{"compound": "BiBa4P2", "space_group": "I-42d", "method": "HSE", "maximum absolute site-projected moment within Bi spheres [Bohr magnetons]": 0.25, "maximum absolute site-projected moment within P spheres [Bohr magnetons]": 0.18}
{"compound": "La3Ca2Si3O13", "space_group": "P6_3/m", "method": "HSE", "maximum absolute site-projected moment within O spheres [Bohr magnetons]": 0.87}
{"compound": "Fe7Si2O12", "space_group": "C2/c", "method": "HSE", "maximum absolute site-projected moment within Fe spheres [Bohr magnetons]": 3.89, "maximum absolute site-projected moment within O spheres [Bohr magnetons]": 0.13}
{"compound": "MoNbMgO6", "space_group": "P4_2nm", "method": "HSE", "maximum absolute site-projected moment within Mo spheres [Bohr magnetons]": 0.52}
{"compound": "Th3Ce5N8", "space_group": "R-3m", "method": "HSE", "maximum absolute site-projected moment within Ce spheres [Bohr magnetons]": 0.92}
{"compound": "MnCu2Tl3Br9", "space_group": "P-3m1", "method": "HSE", "maximum absolute site-projected moment within Mn spheres [Bohr magnetons]": 4.32, "maximum absolute site-projected moment within Cu spheres [Bohr magnetons]": 0.37, "maximum absolute site-projected moment within Br spheres [Bohr magnetons]": 0.13}
{"compound": "GeMoO2", "space_group": "P2/c", "method": "HSE", "maximum absolute site-projected moment within Mo spheres [Bohr magnetons]": 1.57}
{"compound": "MoTaO4", "space_group": "Cmmm", "method": "HSE", "maximum absolute site-projected moment within Mo spheres [Bohr magnetons]": 1.68}
{"compound": "VCr3Na4O8", "space_group": "R-3m", "method": "HSE", "maximum absolute site-projected moment within Cr spheres [Bohr magnetons]": 2.48, "maximum absolute site-projected moment within V spheres [Bohr magnetons]": 1.54}
{"compound": "CrFeYO5", "space_group": "P2_1/c", "method": "HSE", "maximum absolute site-projected moment within Fe spheres [Bohr magnetons]": 3.87, "maximum absolute site-projected moment within Cr spheres [Bohr magnetons]": 1.63, "maximum absolute site-projected moment within O spheres [Bohr magnetons]": 0.23}
{"compound": "C13H12CuN2O8", "space_group": "P-1", "method": "HSE", "maximum absolute site-projected moment within Cu spheres [Bohr magnetons]": 0.73}
{"compound": "Bi2Ba5", "space_group": "C2/c", "method": "HSE", "maximum absolute site-projected moment within Ba spheres [Bohr magnetons]": 0.12}
{"compound": "Pt3AuO6", "space_group": "Cmmm", "method": "HSE", "maximum absolute site-projected moment within Au spheres [Bohr magnetons]": 0.49, "maximum absolute site-projected moment within O spheres [Bohr magnetons]": 0.20}
{"compound": "Mn2(PO4)Cl", "space_group": "Pna21", "method": "HSE", "maximum absolute site-projected moment within Mn spheres [Bohr magnetons]": 4.22}
{"compound": "TiIn2CsBr6", "space_group": "Cm", "method": "HSE", "maximum absolute site-projected moment within Ti spheres [Bohr magnetons]": 0.85}
{"compound": "Mg4Cu11O15", "space_group": "Pm", "method": "HSE", "maximum absolute site-projected moment within Cu spheres [Bohr magnetons]": 0.74, "maximum absolute site-projected moment within O spheres [Bohr magnetons]": 0.13}
{"compound": "FeSeBr7", "space_group": "Pc", "method": "HSE", "maximum absolute site-projected moment within Fe spheres [Bohr magnetons]": 3.92, "maximum absolute site-projected moment within Br spheres [Bohr magnetons]": 0.14}
{"compound": "Bi2HgIrO8", "space_group": "Cmmm", "method": "HSE", "maximum absolute site-projected moment within Ir spheres [Bohr magnetons]": 0.91, "maximum absolute site-projected moment within O spheres [Bohr magnetons]": 0.16}
{"compound": "CrBiCa2O6", "space_group": "P2_1/m", "method": "HSE", "maximum absolute site-projected moment within Cr spheres [Bohr magnetons]": 2.48}
{"compound": "Bi3Mn4O12(NO3)", "space_group": "P312", "experiment": "Bi3Mn4O12(NO3) (phase not stated): ordered moment = 1.8 μB (for Mn, 3 K, field-induced antiferromagnetic order at 10 T; no long-range order in zero field, neutron powder diffraction)", "method": "HSE", "maximum absolute site-projected moment within Mn spheres [Bohr magnetons]": 2.57}
{"compound": "Fe2MnCaBa2F14", "space_group": "C2/c", "method": "HSE", "maximum absolute site-projected moment within Mn spheres [Bohr magnetons]": 4.18, "maximum absolute site-projected moment within Fe spheres [Bohr magnetons]": 4.09, "maximum absolute site-projected moment within F spheres [Bohr magnetons]": 0.11}
{"compound": "WMnO3", "space_group": "R-3", "method": "HSE", "maximum absolute site-projected moment within Mn spheres [Bohr magnetons]": 4.11, "maximum absolute site-projected moment within W spheres [Bohr magnetons]": 0.89}
{"compound": "Au4Ti", "space_group": "Immm", "method": "HSE", "maximum absolute site-projected moment within Ti spheres [Bohr magnetons]": 0.73}
{"compound": "FrMoS2O8", "space_group": "P-3", "method": "HSE", "maximum absolute site-projected moment within Mo spheres [Bohr magnetons]": 1.79}
{"compound": "Mg14MnTiO16", "space_group": "Pmmm", "method": "HSE", "maximum absolute site-projected moment within Mn spheres [Bohr magnetons]": 4.15, "maximum absolute site-projected moment within Ti spheres [Bohr magnetons]": 1.27}
{"compound": "NiMn5P6O24", "space_group": "R3", "method": "HSE", "maximum absolute site-projected moment within Mn spheres [Bohr magnetons]": 4.35, "maximum absolute site-projected moment within Ni spheres [Bohr magnetons]": 1.73}
{"compound": "BaAgCd2F8", "space_group": "P-1", "method": "HSE", "maximum absolute site-projected moment within Ag spheres [Bohr magnetons]": 0.61}
{"compound": "AuAg2F6", "space_group": "C2/c", "method": "HSE", "maximum absolute site-projected moment within Ag spheres [Bohr magnetons]": 0.32, "maximum absolute site-projected moment within F spheres [Bohr magnetons]": 0.13}
{"compound": "ScY4Se4", "space_group": "I4/m", "method": "HSE", "maximum absolute site-projected moment within Sc spheres [Bohr magnetons]": 0.32}
{"compound": "ZnAg2F6", "space_group": "P2_1/c", "method": "HSE", "maximum absolute site-projected moment within Ag spheres [Bohr magnetons]": 0.61, "maximum absolute site-projected moment within F spheres [Bohr magnetons]": 0.10}
{"compound": "O2BiF6", "space_group": "P-1", "method": "HSE", "maximum absolute site-projected moment within O spheres [Bohr magnetons]": 0.28}
{"compound": "MnSn2F6", "space_group": "C2/c", "method": "HSE", "maximum absolute site-projected moment within Mn spheres [Bohr magnetons]": 4.20}